{"compound": "Ag₂GeO₃", "space_group": "No. 36", "method": "PBEsol", "unit cell volume (24 atoms) [Å³]": 335.4}
{"compound": "TaCrO₄", "space_group": "No. 109", "method": "r2SCAN+U", "unit cell volume (24 atoms) [Å³]": 261.6}
{"compound": "rhombohedral KNbO3", "space_group": "R3m", "method": "HISS", "unit cell volume (hexagonal axes, 15 atoms) [Å³]": 190.7, "volume per atom [Å³]": 12.71}
{"compound": "LiO3", "space_group": "Cmcm", "method": "r2SCAN+rVV10", "cell volume (16 atoms) [Å³]": 151.5}
{"compound": "ZrTaRu2", "space_group": "P4/mmm", "method": "optB86b-vdW", "volume of the unit cell [Å³]": 65.76, "number of formula units Z": 1}
{"compound": "Cd₅S₃Te₂", "space_group": "No. 119", "method": "Stillinger-Weber (force field)", "unit cell volume [Å³]": 564.3, "number of formula units Z": 2, "volume per atom [Å³]": 28.21}
{"compound": "vacancy-ordered double perovskite Cs₂TeBr₆", "space_group": "No. 225", "method": "r²SCAN", "unit cell volume (Z = 4) [Å³]": 1353}
{"compound": "Cu₄PtNi₃", "space_group": "No. 10", "method": "PBEsol", "unit cell volume [Å³]": 91.92, "number of formula units Z": 1, "volume per atom [Å³]": 11.49}
{"compound": "SnZrCaPbO₆", "space_group": "No. 216", "method": "PBE", "unit cell volume (Z = 4) [Å³]": 562.8, "volume per atom [Å³]": 14.07}
{"compound": "Mg2AgInSe4", "space_group": "I-42m", "method": "r²SCAN", "unit cell volume (Z = 2) [Å³]": 434.5, "volume per atom [Å³]": 27.15}
{"compound": "Ga₂Au", "space_group": "No. 72", "method": "HSE03", "cell volume (Z = 4) [Å³]": 217.0}
{"compound": "Ru₃W", "space_group": "No. 221", "method": "PBEsol", "volume of the conventional unit cell [Å³]": 55.62, "number of formula units Z": 1}
{"compound": "BaKAsS₃", "space_group": "No. 14", "method": "r2SCAN+rVV10", "volume of the unit cell [Å³]": 670.3, "number of formula units Z": 4}
{"compound": "Pt2CuSi", "space_group": "P4/mmm", "method": "vdW-DF3-opt1", "volume of the unit cell [Å³]": 54.78, "number of atoms in the cell": 4}
{"compound": "Rb₂Zn(H₂P₂O₇)₂·2H₂O", "space_group": "No. 2", "method": "r²SCAN", "unit cell volume (31 atoms) [Å³]": 369.5, "volume per atom [Å³]": 11.92}
{"compound": "ordered Si₂Se₀.₂₅S₀.₇₅", "space_group": "No. 8", "method": "BEEF-vdW", "unit cell volume (24 atoms) [Å³]": 554.7}